Simulation summary

| Formula | Symmetry | System | Method | Result |
|---|---|---|---|---|
| tetragonal Fe$_{3}$PtNi$_{4}$ | P4/mmm | +0.5% [001] uniaxial strain | EAM (force field) | energy relative to the unstrained cell 0.073 meV/atom; uniaxial stress, positive in tension 0.422 GPa |
| monoclinic ordered Ge$_{0.25}$Si$_{0.75}$O$_{2}$ | C2 | biaxially strained by -1.2% in the (001) plane | rigid-ion Morse (force field) | energy relative to the unstrained cell 0.594 meV/atom; mean in-plane stress, positive in tension -0.572 GPa |
| hexagonal WC | P$\bar{6}$m2 | biaxially strained by +1% in the (0001) plane | SevenNet-0 (machine-learned potential) | energy relative to the unstrained cell 3.988 meV/atom; mean in-plane stress, positive in tension 5.881 GPa |
| β-Sn | I41/amd | -2.4% biaxial strain in the (001) plane | PET-OMAD-S (machine-learned potential) | energy relative to the unstrained cell 12.07 meV/atom; mean in-plane stress, positive in tension -3.175 GPa |
| tetragonal NaCuSe | P4/nmm | +2% strain along the [110] axis, no transverse cell relaxation | CHGNet 0.3.0 (machine-learned potential) | energy relative to the unstrained cell 1.133 meV/atom; uniaxial stress, positive in tension 0.902 GPa |
| trigonal YSc$_{2}$N$_{3}$ | P$\bar{3}$m1 | under biaxial strain of +2% in the (10$\bar{1}$0) plane, other dimensions fixed | CHGNet 0.3.0 (machine-learned potential) | energy relative to the unstrained cell 11.82 meV/atom; mean in-plane stress, positive in tension 7.538 GPa |
| Al2PAs | P3m1 | +1.2% biaxial strain in the (11-20) plane | PET-OMat-S+D3(BJ) (machine-learned potential) | energy relative to the unstrained cell 3.047 meV/atom; mean in-plane stress, positive in tension 1.914 GPa |
| cubic ZnTe | F$\bar{4}$3m | under biaxial strain of -3.6% in the (001) plane, other dimensions fixed | PET-MAD-S 1.6+D3(BJ) (machine-learned potential) | energy relative to the unstrained cell 26.86 meV/atom; mean in-plane stress, positive in tension -4.603 GPa |